bcc Ra(110)/cubic C(110) / r²SCAN+rVV10 with HSE06 band edges (remark: this method failed a lab check: a barrier's change between two metals on one substrate) / n-type Schottky barrier height 3.82 eV / p-type Schottky barrier height 1.48 eV
CaAg/BP(001) / r²SCAN with HSE06 band edges (remark: this method failed its lab check) / n-type Schottky barrier height 0.58 eV / p-type Schottky barrier height 1.36 eV
Ca/AlGaAs2(001) / r²SCAN with HSE06 band edges (remark: this method failed a lab check: a barrier's change between two contacts on one III–V crystal; this method failed a lab check: a barrier's change between two nitrides or other such compounds on Si or Ge) / n-type Schottky barrier height 0.155 eV / p-type Schottky barrier height 1.58 eV
single-layer α-In2Se3 (tetrahedral In down) on a W(110) electrode / r²SCAN+rVV10 with HSE06 band edges (remark: the sheet didn't stay whole; this method failed a lab check: a barrier's change between two contacts, against spectra) / n-type Schottky barrier height 0.502 eV / p-type Schottky barrier height 1.036 eV
tetragonal ZrAl3(001)/orthorhombic LaAsTe(001) / r²SCAN+rVV10 with HSE06 band edges (remark: this method failed a lab check: a barrier's change between two metals on one substrate) / n-type Schottky barrier height 0.08 eV
orthorhombic Cu2SnTe3(121)/hexagonal BaNiO3(10-10) / r²SCAN+rVV10 with HSE06 band edges (remark: this method failed a lab check: a barrier's change between two metals on one substrate) / n-type Schottky barrier height 0.53 eV / p-type Schottky barrier height 2.66 eV
VSi2/GaP(100) / r²SCAN with HSE06 band edges (remark: this method failed a lab check: a barrier's change between two contacts on one III–V crystal; this method failed a lab check: a barrier's change between two nitrides or other such compounds on Si or Ge) / n-type Schottky barrier height 1.28 eV / p-type Schottky barrier height 0.949 eV
TiIr/Cd2SeTe(110) / r²SCAN with HSE06 band edges (remark: this method failed its lab check) / n-type Schottky barrier height -0.28 eV / p-type Schottky barrier height 1.37 eV
TaCr2 on α-Ga2O3(0001) / r²SCAN with HSE06 band edges (remark: this method failed its lab check) / n-type Schottky barrier height 0.30 eV / p-type Schottky barrier height 4.33 eV
fcc Pt(100)/cubic KMgF3(100) / r²SCAN+rVV10 with HSE06 band edges (remark: this method failed a lab check: a barrier's change between two metals on one substrate) / n-type Schottky barrier height 5.24 eV / p-type Schottky barrier height 4.56 eV
Au2Ga/GaAs(110) / r²SCAN with HSE06 band edges (remark: this method failed its lab check) / n-type Schottky barrier height 0.92 eV / p-type Schottky barrier height 0.30 eV
Co2Si on AlGaSb2(110) / r²SCAN with HSE06 band edges (remark: this method failed a lab check: a barrier's change between two contacts on one III–V crystal; this method failed a lab check: a barrier's change between two nitrides or other such compounds on Si or Ge) / n-type Schottky barrier height 0.22 eV / p-type Schottky barrier height 0.63 eV
BaGe6 on ZnO(000-1) / r²SCAN with HSE06 band edges (remark: this method failed its lab check) / n-type Schottky barrier height 0.02 eV / p-type Schottky barrier height 2.48 eV
ReSi/CdTe(001) / r²SCAN with HSE06 band edges (remark: this method failed its lab check) / n-type Schottky barrier height 0.53 eV / p-type Schottky barrier height 0.71 eV
Tl(0001)–BaWO4(001) (scheelite structure) interface / r²SCAN+rVV10 with HSE06 band edges / n-type Schottky barrier height 1.74 eV
single-layer MoS2 on an In(101) electrode / r²SCAN+rVV10 with HSE06 band edges (remark: this method failed a lab check: a barrier's change between two contacts, against spectra) / n-type Schottky barrier height 0.260 eV / p-type Schottky barrier height 1.82 eV
single-layer GeS on a Ta(100) electrode / r²SCAN+rVV10 with HSE06 band edges (remark: the sheet didn't stay whole; this method failed a lab check: a barrier's change between two contacts, against spectra) / n-type Schottky barrier height 0.823 eV / p-type Schottky barrier height 1.58 eV
P42/n Zr3Si(100) on I41/amd TiO2(112) / r²SCAN+rVV10 with HSE06 band edges (remark: this method failed a lab check: a barrier's change between two metals on one substrate) / n-type Schottky barrier height 0.18 eV / p-type Schottky barrier height 3.41 eV
rutile RuO2(100)/rhombohedral KTbS2(10-14) / r²SCAN+rVV10 with HSE06 band edges (remark: this method failed a lab check: a barrier's change between two metals on one substrate; 4f levels left out) / n-type Schottky barrier height 2.24 eV / p-type Schottky barrier height 0.90 eV
CrB-type NiB(110)/TiO2(101) (I41/amd) / r²SCAN+rVV10 with HSE06 band edges (remark: this method failed a lab check: a barrier's change between two metals on one substrate) / n-type Schottky barrier height 0.25 eV / p-type Schottky barrier height 3.34 eV
orthorhombic Ir2Si(010)/cubic Si(110) / r²SCAN+rVV10 with HSE06 band edges (remark: this method failed a lab check: a barrier's change between two metals on one substrate) / n-type Schottky barrier height 0.354 eV / p-type Schottky barrier height 0.762 eV
Fe(110)–Ga2O3(0001) (corundum structure) interface / r²SCAN+rVV10 with HSE06 band edges / n-type Schottky barrier height 1.28 eV
cubic CoSi2(110)/tetragonal AgInS2(101) / r²SCAN+rVV10 with HSE06 band edges (remark: this method failed a lab check: a barrier's change between two metals on one substrate) / n-type Schottky barrier height 0.12 eV / p-type Schottky barrier height 1.34 eV
tetragonal MoSi2(001)/orthorhombic CaSO4(010), coincidence cell 4 / r²SCAN+rVV10 with HSE06 band edges (remark: this method failed a lab check: a barrier's change between two metals on one substrate) / n-type Schottky barrier height 3.36 eV / p-type Schottky barrier height 4.86 eV
Rh(111)–LaGaO3(120) (orthorhombic perovskite structure) interface / r²SCAN+rVV10 with HSE06 band edges / n-type Schottky barrier height 2.77 eV
cubic HfRu(110)/monoclinic MgWO4(010) / r²SCAN+rVV10 with HSE06 band edges (remark: this method failed a lab check: a barrier's change between two metals on one substrate) / n-type Schottky barrier height 0.49 eV / p-type Schottky barrier height 4.32 eV
B2 HoRh(111)/palmierite-type Ba3V2O8(0001) / r²SCAN+rVV10 with HSE06 band edges (remark: this method failed a lab check: a barrier's change between two metals on one substrate; 4f levels left out) / n-type Schottky barrier height 0.496 eV / p-type Schottky barrier height 4.85 eV
Bi(0001)–Al2O3(100) (β-gallia structure) interface / r²SCAN+rVV10 with HSE06 band edges / n-type Schottky barrier height 2.50 eV
AgMg(110)–NaF(001) (rock salt structure) interface / r²SCAN+rVV10 with HSE06 band edges / n-type Schottky barrier height 2.46 eV
TiSi2/Si(100) / r²SCAN with HSE06 band edges / n-type Schottky barrier height 0.450 eV / p-type Schottky barrier height 0.669 eV; vs lab value: TiSi2 on Si: Schottky barrier for electrons 0.6 eV, Schottky barrier for holes 0.49 eV (p-type)
RuAl(110) on Y2O3(110) (bixbyite structure) / r²SCAN+rVV10 with HSE06 band edges / n-type Schottky barrier height 2.40 eV
C2/m CuAl(10-1) on Fm-3m CaS(100), fit 2 / r²SCAN+rVV10 with HSE06 band edges (remark: this method failed a lab check: a barrier's change between two metals on one substrate) / n-type Schottky barrier height 0.738 eV / p-type Schottky barrier height 2.66 eV